DFT results

Task: estimate the r2SCAN result for orthorhombic C$_3$La$_3$Mn in Cmcm.
Answer: plasma frequency ω$_p$ 2.04 eV, square root of the mean-square Fermi velocity 2.56 ×10⁵ m/s, ρλ 33.9 ×10⁻¹⁶ Ω m², minimum plasma energy ħω_p 1.97 eV, maximum plasma frequency 2.11 eV and ρ$_{0λ}$ along the best axis 31.5 ×10⁻¹⁶ Ω m²

Task: estimate the r2SCAN result for YbAl3AmO7 in Cmm2.
Answer: plasma frequency ω$_p$ 0.22 eV, square root of the mean-square Fermi velocity 0.14 ×10⁵ m/s, ρλ 151 ×10⁻¹⁶ Ω m², minimum plasma energy ħω_p 0.10 eV, maximum plasma frequency 0.29 eV and ρ$_{0λ}$ along the best axis 96.6 ×10⁻¹⁶ Ω m²

Q: What does r2SCAN give for cubic CoPdSnTi in F$\bar{4}$3m?
A: The plasma frequency ω$_p$ is 2.20 eV, the square root of the mean-square Fermi velocity is 2.50 ×10⁵ m/s and the ρλ is 27.8 ×10⁻¹⁶ Ω m².

Q: What does r2SCAN give for Sc5Se6 in C2/m?
A: The plasma frequency ω$_p$ is 3.85 eV, the square root of the mean-square Fermi velocity is 5.06 ×10⁵ m/s, the ρλ is 17.6 ×10⁻¹⁶ Ω m², the minimum plasma energy ħω_p is 3.49 eV, the maximum plasma frequency is 4.30 eV and the ρ$_{0λ}$ along the best axis is 14.3 ×10⁻¹⁶ Ω m².

Task: estimate the r2SCAN result for tetragonal Au$_5$Cu$_4$Pt$_4$ in I4/m.
Answer: plasma frequency ω$_p$ 4.49 eV, square root of the mean-square Fermi velocity 5.32 ×10⁵ m/s, ρλ 14.9 ×10⁻¹⁶ Ω m², minimum plasma energy ħω_p 4.49 eV, maximum plasma frequency 4.50 eV and ρ$_{0λ}$ along the best axis 14.6 ×10⁻¹⁶ Ω m²

Q: What does r2SCAN give for hexagonal GeHfMn in P$\bar{6}$2m?
A: The plasma frequency ω$_p$ is 2.35 eV, the square root of the mean-square Fermi velocity is 2.94 ×10⁵ m/s, the ρλ is 29.2 ×10⁻¹⁶ Ω m², the minimum plasma energy ħω_p is 1.73 eV, the maximum plasma frequency is 3.24 eV and the ρ$_{0λ}$ along the best axis is 16.2 ×10⁻¹⁶ Ω m².

Q: What does r2SCAN give for tetragonal Co$_2$Nb$_8$RhSb$_4$ in I$\bar{4}$2m?
A: The plasma frequency ω$_p$ is 1.89 eV, the square root of the mean-square Fermi velocity is 1.86 ×10⁵ m/s, the ρλ is 28.5 ×10⁻¹⁶ Ω m², the minimum plasma energy ħω_p is 1.80 eV, the maximum plasma frequency is 2.06 eV and the ρ$_{0λ}$ along the best axis is 22.7 ×10⁻¹⁶ Ω m².

Task: estimate the r2SCAN result for hexagonal C$_2$RhSeTi$_4$ in P$\bar{6}$m2.
Answer: plasma frequency ω$_p$ 3.01 eV, square root of the mean-square Fermi velocity 3.95 ×10⁵ m/s, ρλ 23.0 ×10⁻¹⁶ Ω m², minimum plasma energy ħω_p 1.73 eV, maximum plasma frequency 3.48 eV and ρ$_{0λ}$ along the best axis 18.1 ×10⁻¹⁶ Ω m²

Task: estimate the r2SCAN result for orthorhombic PdSiV in Pnma.
Answer: plasma frequency ω$_p$ 0.82 eV, square root of the mean-square Fermi velocity 2.11 ×10⁵ m/s, ρλ 171 ×10⁻¹⁶ Ω m², minimum plasma energy ħω_p 0.72 eV, maximum plasma frequency 0.97 eV and ρ$_{0λ}$ along the best axis 139 ×10⁻¹⁶ Ω m²

Q: What does r2SCAN give for orthorhombic AcLiN$_4$Np$_2$ in Cmcm?
A: The plasma frequency ω$_p$ is 0.76 eV, the square root of the mean-square Fermi velocity is 1.75 ×10⁵ m/s, the ρλ is 171 ×10⁻¹⁶ Ω m², the minimum plasma energy ħω_p is 0.31 eV, the maximum plasma frequency is 1.14 eV and the ρ$_{0λ}$ along the best axis is 79.4 ×10⁻¹⁶ Ω m².

Task: estimate the r2SCAN result for tetragonal NdPdSb$_2$ in P4/nmm.
Answer: plasma frequency ω$_p$ 3.93 eV, square root of the mean-square Fermi velocity 4.88 ×10⁵ m/s, ρλ 17.8 ×10⁻¹⁶ Ω m², minimum plasma energy ħω_p 2.33 eV, maximum plasma frequency 4.52 eV and ρ$_{0λ}$ along the best axis 13.7 ×10⁻¹⁶ Ω m²

Q: What does r2SCAN give for monoclinic Al$_3$C$_3$Sc$_4$Ta$_2$ in C2/c?
A: The plasma frequency ω$_p$ is 2.94 eV, the square root of the mean-square Fermi velocity is 3.37 ×10⁵ m/s, the ρλ is 20.2 ×10⁻¹⁶ Ω m², the minimum plasma energy ħω_p is 1.51 eV, the maximum plasma frequency is 3.54 eV and the ρ$_{0λ}$ along the best axis is 14.2 ×10⁻¹⁶ Ω m².